Q: What does PBEsol give for AlMo2Nb (P4/mmm)?
A: The elastic modulus C33 is 251.7 GPa, the elastic modulus C44 is 120.0 GPa, the highest phonon frequency at q = 0 for the cell used in the calculation is 341.1 cm^-1, the Poisson's ratio νH in the Hill approximation is 0.343, the polycrystalline longitudinal elastic wave velocity vl is 6.076 km/s and the polycrystalline transverse sound velocity is 2.970 km/s.

Task: estimate the HISS result for Ga4RhLaSi2 (P4/mmm).
Answer: elastic modulus C33 159.7 GPa, elastic modulus C44 53.09 GPa, Poisson's ratio νH in the Hill approximation 0.332, polycrystalline longitudinal elastic wave velocity vl 4.925 km/s, polycrystalline transverse sound velocity 2.472 km/s and elastic Debye temperature θD 314.8 K